Crystal, Space group, Case, measured, Theory, Remark, Theoretical VBM–CBM gap [eV]
Pb(PF6)F, P-1, -, -, HSE06, -, 7.21
TiVInC, P63mc, -, -, r²SCAN, -, 0.00
InV0.5P0.5O4, Cmcm, disordered solid solution, -, HSE06, -, 4.63
Cu3VSe4, I-42m, -, -, HSE06, -, 0.59
C20H12ClO2PS, P-1, -, -, HSE06, -, 3.45
Na2PaIrO6, C2/m, -, -, HSE06, -, 0.93
Mg8V5O16, P-1, -, -, HSE06, -, 1.85
Cu2HgSiSeTe3, Cm, +1% (100) biaxial strain, -, HSE06, -, 0.70
Ca4SiN4, P21/c, -, -, r²SCAN, -, 1.85
RbKCdH4, Cmcm, -, -, HSE06, -, 4.01
V2RhGa, I4/mmm, -, -, r²SCAN, -, 0.00
Ag7Zr6F31, R-3, -, -, HSE06, -, 4.87
SmGdO2Se, P3m1, -, -, HSE06, 4f levels left out, 3.16
CuAl5Te8, P-42m, -, -, HSE06, -, 1.61
K2WCl2F4, C2/m, -, -, HSE06, -, 2.49
InGaTe, P3m1, [0001] axis strained uniaxially by -2%, -, vdW-DF3-opt2, -, 0.00
TaNb2MoCo8, P3m1, P = 5 GPa, -, PBEsol+DMFT, -, 0.00
HfTi3C3Si, R3m, [0001] axis strained uniaxially by -0.5%, -, PBEsol+DMFT, -, 0.00
rhombohedral Bi, -, [11-20] axis strained uniaxially by +1.5%, "unstrained Bi (R-3m): smallest direct gap 0.01 eV (0 K, L-point gap of a semimetal, indirect band overlap)", HSE12s, -, 0.00
Zr2Co12B7, P-6, -, -, r²SCAN, -, 0.00
GeAs2Se5, P21/c, -, -, r²SCAN+rVV10, -, 0.70
Cs2PtF5, P4/mmm, -, -, r²SCAN, -, 1.11
Ba2YF7, P21/c, -, -, HSE06, -, 9.21
CuVF6, P-1, -, -, HSE06, -, 3.41
LuInOSe2, Aem2, at the lattice parameters of LaInOSe2, -, HSE06, -, 1.63
InNb3Te3, P21/m, -, -, HSE06, -, 0.00
YRuIr, Imma, -, -, HSE06, -, 0.00
Pb2Sn2HgS5, Cm, "Cm chemical order, 50% hetero-pairs", -, PBEsol, -, 0.44
SrRuB, P4/nmm, -, -, r²SCAN+rVV10, -, 0.00
RaCoOsO6, P312, -, -, HSE06, -, 1.83
InCr(BF4)F2, P1, -, -, HSE06, -, 3.66
ordered Hf0.5Ti1.5N, Imma, -, -, v2-sregTM, -, 0.00